Computed values

dielectric-dependent PBE0 run on film of a-Lu₂O₃ on GaN (remark: a learned potential made the glass) finished: calculated insulator band gap = 5.49 eV